DFT results

| compound | symmetry | case | theory | outward relaxation of surface Zr atoms relative to the slab center [Å] |
|---|---|---|---|---|
| orthorhombic ZrPtSi | Pnma, no. 62 | (001) facet, terminated by Zr over Si | DFT-r2SCAN | -0.12 |